Calculated properties

crystal, space group, method, result
orthorhombic BiCuPtS3, P212121, r2SCAN, maximum longitudinal piezoelectric coefficient e33* 0.00 C/m²; largest longitudinal piezoelectric modulus d 0.9 pC/N; highest piezoelectric d constant for shear deformation 9.3 pC/N; magnitude of dh 0.0 pC/N; maximum longitudinal g coefficient 3.8 mV m/N; highest electromechanical coupling constant K² (thickness mode) 0.0 %
Li2CrO2F, P-3m1, r2SCAN+U, me* 4.40 mₑ
orthorhombic HgIn4Se3, Pmn21, r2SCAN+rVV10, Hg 5d orbital occupancy per atom 9.9; Hg 5d-band center vs. EF (occupied states) -7.53 eV; In 5s orbital occupancy per atom 1.5; In 5s-band center vs. EF (occupied states) -4.70 eV; In 5p orbital occupancy per atom 1.5; Se 4p orbital occupancy per atom 4.5
LiGaSe2, Pna21, LDA, formation energy -0.89 eV/atom
tetragonal TiZn, P4/mmm, r2SCAN, ρ × λ (worst axis) 18.3 ×10⁻¹⁶ Ω m²
trigonal In2GeF6, P-3m1, r2SCAN, Vzz(In) 1.38 ×10²¹ V/m²; asymmetry parameter of the electric field gradient at In 0.00; abs(CQ) for In 25.7 MHz; highest pure quadrupole resonance frequency of indium 4.29 MHz; Vzz(Ge) 0.75 ×10²¹ V/m²; asymmetry parameter of the electric field gradient at Ge 0.00
Rb3Ce2USe6, C2/m, r2SCAN+rVV10, Rb 4p orbital occupancy per atom 6.0; Rb 4p-band center vs. VBM (occupied states) -12.16 eV; Ce 5d orbital occupancy per atom 1.7; Ce 4f orbital occupancy per atom 1.2; Ce 4f-band center vs. VBM (occupied states) -0.66 eV; U 6d orbital occupancy per atom 1.9
K2CaMgAs2, P-4m2, r2SCAN+rVV10, E above hull 15 meV atom⁻¹; cohesive energy 2.93 eV/atom; mass density 2.76 g/cm3